| compound | symmetry | case | functional | result |
|---|---|---|---|---|
| rhombohedral GaGeS | R-3m | at 300 K | r²SCAN+rVV10 | median speed (heat carriers along the worst direction) 1.7 km/s; median lifetime (heat carriers along the worst direction) 150 ps |
| NaGe3P3 | Pmc21 | at 300 K | r²SCAN | median speed (heat carriers along the best direction) 2.3 km/s; median lifetime (heat carriers along the best direction) 11 ps |
| monoclinic GeSb | C2/m | at 600 K | r²SCAN+rVV10 | median speed (heat carriers along the best direction) 1.5 km/s; median lifetime (heat carriers along the best direction) 15 ps |
| GeSiAsP | P3m1 | at 600 K | r²SCAN+rVV10 | median speed (heat carriers along the worst direction) 1.6 km/s; median lifetime (heat carriers along the worst direction) 110 ps |